Simulation summary

At the DFT-r2SCAN level, Cu1 S3 Te1 Tl1 in Cmcm shows a formation energy relative to the convex hull of 76 meV per atom, an E_coh of 3.02 eV per atom, an electronic DOS g(E_F) of 0.30 per eV per atom, a γ_bare of 4.26 mJ/(mol K²), a mass density of 5.99 g/cc and a formation energy E_f calculated with spin–orbit coupling (SOC) of -0.134 eV per atom.
At the PBEsol+DMFT level, Ca1 Co1 Fe1 Ge2 in I-4m2 (lattice parameters set to CaIrFeGe₂ values) shows a Sommerfeld coefficient of 13.080 mJ/(mol K²).
At the DFT-r2SCAN level, B2 PuAs shows a formation energy relative to the convex hull of 246 meV per atom, an E_coh of 4.22 eV per atom, an electronic DOS g(E_F) of 0.76 per eV per atom, a γ_bare of 3.58 mJ/(mol K²), a mass density of 11.55 g/cc and a formation energy E_f calculated with spin–orbit coupling (SOC) of -1.116 eV per atom. Experimentally, PuAs (NaCl type, Fm-3m) has a density of 10.39 g/cm³ (X-ray density, X-ray diffraction).
At the r2SCAN+U level, Ca1 Cr4 O8 in R-3m shows a formation energy relative to the convex hull of 108 meV per atom, an electronic DOS g(E_F) of 0.32 per eV per atom, a γ_bare of 9.8 mJ/(mol K²) and a mass density of 3.88 g/cc.
According to r2SCAN+rVV10, La1 Sc1 Te3 Y1 in P2₁/m has a formation energy relative to the convex hull of 97 meV per atom, an E_coh of 4.88 eV per atom, an electronic DOS g(E_F) of 0.44 per eV per atom, a γ_bare of 6.24 mJ/(mol K²), a mass density of 5.94 g/cc and a formation energy E_f calculated with spin–orbit coupling (SOC) of -1.490 eV per atom.
At the DFT-r2SCAN level, Bi1 Cu1 O3 in Pnma shows a constant-volume heat capacity at 50 K of 22.0 J/(mol K), a constant-volume heat capacity at 100 K of 46.5 J/(mol K), a constant-volume heat capacity at 200 K of 78.5 J/(mol K), a constant-volume heat capacity at 298 K of 97.0 J/(mol K), a constant-volume heat capacity at 600 K of 116.0 J/(mol K) and a constant-volume heat capacity at 1000 K of 121.5 J/(mol K).
At the DFT-r2SCAN level, As1 Gd1 Pt1 in P6₃/mmc shows a formation energy relative to the convex hull of 0.0 meV per atom, an E_coh of 5.55 eV per atom, an electronic DOS g(E_F) of 0.19 per eV per atom, a γ_bare of 1.32 mJ/(mol K²), a mass density of 11.47 g/cc and a formation energy E_f calculated with spin–orbit coupling (SOC) of -1.338 eV per atom.
According to PBEsol+DMFT at 600 K with a fixed double counting, B2 Fe1 in P2₁/m (double counting: fixed, bands: pbesol, kelvin: 600) has a relative DMFT spectral weight of the magnetic ions at the poorer gap edge (taken as 0 for no gap or a gap set by a wide band) of 0.00 % and an electronic heat capacity coefficient by DMFT of 8.1 mJ/(mol K²).